Simulation summary

Q: What does PBEsol+DMFT at 600 K with a fixed double counting, paramagnetic give for L12 Pt$_3$Co (double counting: fixed, kelvin: 600)?
A: The charge gap of the paramagnetic DMFT solution is 0.0 eV, the largest long-lived local moment along one axis in paramagnetic DMFT is 1.7 Bohr magnetons and the largest unscreened (instantaneous) local moment along one axis within DMFT is 1.98 Bohr magnetons.